First-principles data

Q: What does r²SCAN with spin–orbit coupling give for electrons in NaAuTe (P6₃/mmc) (remark: The undoped crystal's own electrons and holes change the coefficient by 10 μV/K or more up to 10¹⁹ per cm³ at 300 K, up to 10²⁰ at 600 K and up to 10²⁰ at 900 K, and the second set's often at heavier doping and lower temperature too. Those values hang on the overlap, and on giving electrons and holes the same relaxation time. r2SCAN can close a real gap)?
A: The maximum power factor divided by relaxation time at 300 K is 4.0 ×10¹⁰ W/(m K² s), the maximum power factor divided by relaxation time at 600 K is 9.0 ×10¹⁰ W/(m K² s) and the maximum power factor divided by relaxation time at 900 K is 13 ×10¹⁰ W/(m K² s).

Q: What does HSE06 with spin–orbit coupling give for electrons in ZnPtF₆ (R3̄)?
A: The maximum power factor divided by relaxation time at 300 K is 19 ×10¹⁰ W/(m K² s), the maximum power factor divided by relaxation time at 600 K is 35 ×10¹⁰ W/(m K² s) and the maximum power factor divided by relaxation time at 900 K is 41 ×10¹⁰ W/(m K² s).